KNa2SbI6 (R3) was studied in r2SCAN+rVV10, where its field gradient Vzz (K) equals 0.28 ×10²¹ V/m², its field gradient's asymmetry (K) equals 0.00, its quadrupole coupling size (K) equals 0.401 MHz, its highest NQR line (K) equals 0.201 MHz, its field gradient Vzz (Sb) equals -0.40 ×10²¹ V/m² and its field gradient's asymmetry (Sb) equals 0.00.

tetragonal CaY3Pd4 (P4/mmm, tetragonal) was studied in r2SCAN meta-GGA, where its field gradient Vzz (Ca) equals -0.03 ×10²¹ V/m².

triclinic RbV2Br8 (P-1, triclinic) was studied in r2SCAN+U+rVV10, where its field gradient Vzz (Rb) equals -1.99 ×10²¹ V/m², its field gradient's asymmetry (Rb) equals 0.79, its quadrupole coupling size (Rb) equals 6.42 MHz and its highest NQR line (Rb) equals 3.53 MHz.

huanghoite (BaCe(CO3)2F) was studied in r2SCAN+U, where its field gradient Vzz (F) equals 0.89 ×10²¹ V/m² and its field gradient's asymmetry (F) equals 0.00.

Within r2SCAN meta-GGA, orthorhombic MgMn2S4 (Imma, orthorhombic) is found to have a field gradient Vzz (Mg) of -0.32 ×10²¹ V/m², a field gradient's asymmetry (Mg) of 0.32, a quadrupole coupling size (Mg) of 1.55 MHz and a highest NQR line (Mg) of 0.457 MHz.

monoclinic Ca2CuIn3 (Cm, monoclinic) was studied in r2SCAN meta-GGA, where its field gradient Vzz (Cu) equals 2.27 ×10²¹ V/m², its field gradient's asymmetry (Cu) equals 0.01, its quadrupole coupling size (Cu) equals 12.1 MHz and its highest NQR line (Cu) equals 6.03 MHz.

Within r2SCAN+rVV10, CsMgScSe3 (P21/m) is found to have a field gradient Vzz (Cs) of 5.56 ×10²¹ V/m², a field gradient's asymmetry (Cs) of 0.98, a quadrupole coupling size (Cs) of 0.461 MHz, a highest NQR line (Cs) of 0.088 MHz, a field gradient Vzz (Mg) of 0.83 ×10²¹ V/m² and a field gradient's asymmetry (Mg) of 0.87.

Within r2SCAN meta-GGA, LaNi6As4 (P-6m2) is found to have a field gradient Vzz (La) of -6.64 ×10²¹ V/m², a field gradient's asymmetry (La) of 0.00, a quadrupole coupling size (La) of 33.1 MHz and a highest NQR line (La) of 7.09 MHz.

Within r2SCAN meta-GGA, monoclinic Rh2SbTe3 (Pm, monoclinic) is found to have a field gradient Vzz (Sb) of 28.7 ×10²¹ V/m², a field gradient's asymmetry (Sb) of 0.15, a quadrupole coupling size (Sb) of 377 MHz and a highest NQR line (Sb) of 113 MHz.

Within r2SCAN meta-GGA, SmCuW2O8 (P-1) is found to have a field gradient Vzz (Cu) of 10.3 ×10²¹ V/m², a field gradient's asymmetry (Cu) of 0.62, a quadrupole coupling size (Cu) of 54.8 MHz and a highest NQR line (Cu) of 29.1 MHz.

Y4ZnC2S (P-6m2) was studied in r2SCAN meta-GGA, where its field gradient Vzz (Zn) equals -4.76 ×10²¹ V/m², its field gradient's asymmetry (Zn) equals 0.00, its quadrupole coupling size (Zn) equals 14.0 MHz, its highest NQR line (Zn) equals 4.21 MHz, its field gradient Vzz (C) equals 0.43 ×10²¹ V/m² and its field gradient's asymmetry (C) equals 0.00.

Within r2SCAN meta-GGA, monoclinic Sc2PtGe (P21/m, monoclinic) is found to have a field gradient Vzz (Ge) of 5.23 ×10²¹ V/m², a field gradient's asymmetry (Ge) of 0.63, a quadrupole coupling size (Ge) of 24.8 MHz and a highest NQR line (Ge) of 4.00 MHz.

SrB6 (Pm-3m) was studied in r2SCAN meta-GGA, where its field gradient Vzz (Sr) equals 0.00 ×10²¹ V/m², its field gradient Vzz (B) equals -1.09 ×10²¹ V/m², its field gradient's asymmetry (B) equals 0.00, its quadrupole coupling size (B) equals 1.07 MHz and its highest NQR line (B) equals 0.534 MHz.

tetragonal Fe6CoSi (P4/mmm, tetragonal) was studied in r2SCAN meta-GGA, where its field gradient Vzz (Co) equals -0.46 ×10²¹ V/m², its field gradient's asymmetry (Co) equals 0.00, its quadrupole coupling size (Co) equals 4.64 MHz, its highest NQR line (Co) equals 0.994 MHz, its field gradient Vzz (Si) equals 0.13 ×10²¹ V/m² and its field gradient's asymmetry (Si) equals 0.00.

Within r2SCAN+rVV10, tetragonal Cu6NbWTe8 (P-4m2, tetragonal) is found to have a field gradient Vzz (Nb) of -0.27 ×10²¹ V/m², a field gradient's asymmetry (Nb) of 0.00, a quadrupole coupling size (Nb) of 2.08 MHz, a highest NQR line (Nb) of 0.346 MHz, a field gradient Vzz (W) of -3.05 ×10²¹ V/m² and a field gradient's asymmetry (W) of 0.00.

tetragonal CsK2MnBr5 (I4/mcm, tetragonal) was studied in r2SCAN+U+rVV10, where its field gradient Vzz (Cs) equals -3.89 ×10²¹ V/m², its field gradient's asymmetry (Cs) equals 0.00, its quadrupole coupling size (Cs) equals 0.323 MHz, its highest NQR line (Cs) equals 0.069 MHz, its field gradient Vzz (K) equals -1.31 ×10²¹ V/m² and its field gradient's asymmetry (K) equals 0.09.

tetragonal MgZrSb (I4/mmm, tetragonal) was studied in r2SCAN meta-GGA, where its field gradient Vzz (Mg) equals -1.42 ×10²¹ V/m², its field gradient's asymmetry (Mg) equals 0.00, its quadrupole coupling size (Mg) equals 6.84 MHz, its highest NQR line (Mg) equals 2.05 MHz, its field gradient Vzz (Zr) equals -4.85 ×10²¹ V/m² and its field gradient's asymmetry (Zr) equals 0.96.

Cr2C (Pnma) was studied in r2SCAN meta-GGA, where its field gradient Vzz (C) equals -0.27 ×10²¹ V/m² and its field gradient's asymmetry (C) equals 0.89.

cubic double perovskite Sr2AlSbO6 was studied in r2SCAN meta-GGA, where its field gradient Vzz (Sr) equals 0.00 ×10²¹ V/m², its field gradient Vzz (Al) equals 0.00 ×10²¹ V/m², its field gradient Vzz (Sb) equals 0.00 ×10²¹ V/m², its field gradient Vzz (O) equals 9.32 ×10²¹ V/m², its field gradient's asymmetry (O) equals 0.00 and its quadrupole coupling size (O) equals 5.77 MHz.

orthorhombic ScPdGa4 (Cmcm, orthorhombic) was studied in r2SCAN meta-GGA, where its field gradient Vzz (Sc) equals 2.49 ×10²¹ V/m², its field gradient's asymmetry (Sc) equals 0.58, its quadrupole coupling size (Sc) equals 13.2 MHz, its highest NQR line (Sc) equals 2.74 MHz, its field gradient Vzz (Pd) equals 3.02 ×10²¹ V/m² and its field gradient's asymmetry (Pd) equals 0.48.

orthorhombic V3Mn (Cmcm, orthorhombic) was studied in r2SCAN meta-GGA, where its field gradient Vzz (Mn) equals 1.98 ×10²¹ V/m², its field gradient's asymmetry (Mn) equals 0.73, its quadrupole coupling size (Mn) equals 15.8 MHz and its highest NQR line (Mn) equals 4.38 MHz.

Within r2SCAN+rVV10, orthorhombic NaU2Se6 (Immm, orthorhombic) is found to have a field gradient Vzz (Na) of 0.15 ×10²¹ V/m², a field gradient's asymmetry (Na) of 0.94, a quadrupole coupling size (Na) of 0.368 MHz and a highest NQR line (Na) of 0.209 MHz.

Within r2SCAN meta-GGA, Sr3YIr8 (R3m) is found to have a field gradient Vzz (Y) of -0.17 ×10²¹ V/m² and a field gradient's asymmetry (Y) of 0.00.

orthorhombic NaVF3 (Pnma, orthorhombic) was studied in r2SCAN+U, where its field gradient Vzz (Na) equals -0.76 ×10²¹ V/m², its field gradient's asymmetry (Na) equals 0.54, its quadrupole coupling size (Na) equals 1.91 MHz, its highest NQR line (Na) equals 1.00 MHz, its field gradient Vzz (V) equals 0.39 ×10²¹ V/m² and its field gradient's asymmetry (V) equals 0.22.